Mg6NiO8 in No. 225
functional: r2SCAN+U
isochoric heat capacity (50 K): 8 J/(mol K)
isochoric heat capacity (100 K): 57 J/(mol K)
isochoric heat capacity (200 K): 190 J/(mol K)
isochoric heat capacity (298 K): 267 J/(mol K)
isochoric heat capacity (600 K): 342 J/(mol K)
isochoric heat capacity (1000 K): 362 J/(mol K)

ordered Ba0.5Ca0.5Ga2O4 in No. 44
functional: r²SCAN
isochoric heat capacity (50 K): 27.3 J/(mol K)
isochoric heat capacity (100 K): 63.7 J/(mol K)
isochoric heat capacity (200 K): 109.2 J/(mol K)
isochoric heat capacity (298 K): 134.4 J/(mol K)
isochoric heat capacity (600 K): 161.7 J/(mol K)
isochoric heat capacity (1000 K): 169.4 J/(mol K)

VNi4Ga3 in P4/mmm
functional: r²SCAN
energy above hull: 56 meV/atom
cohesive energy: 4.28 eV/atom
states at Fermi level: 0.53 per eV per atom
unenhanced Sommerfeld coefficient: 9.92 mJ/(mol K²)
density: 8.58 g/cm³

ZrMoSe3Te in No. 156, [1-100]–[0001] shear strain: +3%
functional: PBEsol+DMFT
electronic heat capacity coefficient γ: 5.070 mJ/(mol K²)

r-TiAl2
functional: r²SCAN
isochoric heat capacity (50 K): 5.1 J/(mol K)
isochoric heat capacity (100 K): 27.0 J/(mol K)
isochoric heat capacity (200 K): 55.5 J/(mol K)
isochoric heat capacity (298 K): 65.1 J/(mol K)
isochoric heat capacity (600 K): 72.3 J/(mol K)
isochoric heat capacity (1000 K): 73.8 J/(mol K)

Fe5Si3 in No. 55
functional: r²SCAN
energy above hull: 96 meV/atom
cohesive energy: 4.82 eV/atom
states at Fermi level: 0.52 per eV per atom
unenhanced Sommerfeld coefficient: 9.84 mJ/(mol K²)
density: 6.71 g/cm³
expt.: Fe5Si3 (hexagonal, P63/mcm): density 6.55 g/cm³

Ca5Ga2As in No. 140
functional: r²SCAN
energy above hull: 60 meV/atom
cohesive energy: 3.04 eV/atom
states at Fermi level: 0.48 per eV per atom
unenhanced Sommerfeld coefficient: 9.12 mJ/(mol K²)
density: 3.12 g/cm³

Sc5GeTe4 in No. 87
functional: r²SCAN
energy above hull: 26 meV/atom
cohesive energy: 4.58 eV/atom
states at Fermi level: 0.64 per eV per atom
unenhanced Sommerfeld coefficient: 15.0 mJ/(mol K²)
density: 5.42 g/cm³
formation energy with spin-orbit coupling: -1.263 eV/atom

Ca4Rh2Au2CN in No. 139
functional: PBEsol+DMFT
electronic heat capacity coefficient γ: 6.16 mJ/(mol K²)

MoGe2 in No. 180
functional: PBEsol+DMFT
electronic heat capacity coefficient γ: 0.981 mJ/(mol K²)

Rb2AmTa2O7 in No. 139
functional: r²SCAN
energy above hull: 0.0 meV/atom
cohesive energy: 6.21 eV/atom
states at Fermi level: 0.22 per eV per atom
unenhanced Sommerfeld coefficient: 6.1 mJ/(mol K²)
density: 8.16 g/cm³
formation energy with spin-orbit coupling: -2.902 eV/atom

ZrNb in No. 59
functional: r²SCAN
energy above hull: 65 meV/atom
cohesive energy: 6.00 eV/atom
states at Fermi level: 1.30 per eV per atom
unenhanced Sommerfeld coefficient: 6.16 mJ/(mol K²)
density: 7.41 g/cm³
expt.: Nb0.5Zr0.5 (alloy, bcc, Im-3m): Sommerfeld coefficient 8.3 mJ/(mol K²)